Computed values

compound  symmetry  theory  result
SrSi7P10  P1  r²SCAN shifted to the HSE06 gap  calculated E_onset − Eg 0.34 eV; E_onset (direct absorption, α = 10/μm) 2.56 eV; 589 nm absorption coefficient due to k-conserving transitions 4.1 per μm; η_max of an ideal 0.5 μm thick solar cell (direct transitions only) 22.5 %
lithium neptunium selenide Li7NpSe6  R3  r²SCAN shifted to the HSE06 gap  calculated E_onset − Eg 0.05 eV; E_onset (direct absorption, α = 10/μm) 1.68 eV; 589 nm absorption coefficient due to k-conserving transitions 17 per μm; η_max of an ideal 0.5 μm thick solar cell (direct transitions only) 31.5 %
TcSe3O4  Pm  r²SCAN+rVV10 shifted to the HSE06 gap  calculated E_onset − Eg 0.12 eV; 589 nm absorption coefficient due to k-conserving transitions 7.1 per μm; η_max of an ideal 0.5 μm thick solar cell (direct transitions only) 14.8 %
Cs2TcIBr5  I4mm  r²SCAN+rVV10 shifted to the HSE06 gap  calculated E_onset − Eg 0.18 eV; E_onset (direct absorption, α = 10/μm) 2.74 eV; 589 nm absorption coefficient due to k-conserving transitions 0.00 per μm; η_max of an ideal 0.5 μm thick solar cell (direct transitions only) 10.7 %